Simulation summary

r²SCAN predicts that B12 Ca1 Y1 (P4/mmm) has a modulus of rigidity of 93.9 GPa, a Young's modulus of elasticity of 237 GPa, a Poisson coefficient of 0.26, a D<sub>calc</sub> of 3.10 g cm⁻³, a hydrostatic bulk modulus of 168 GPa and a universal anisotropy index A^U of 3.7.

r²SCAN predicts that Ge1 Ni1 Ru1 V1 (I-4m2) has a modulus of rigidity of 68.1 GPa, a Young's modulus of elasticity of 186 GPa, a Poisson coefficient of 0.37, a D<sub>calc</sub> of 9.26 g cm⁻³, a hydrostatic bulk modulus of 231 GPa and a universal anisotropy index A^U of 0.89.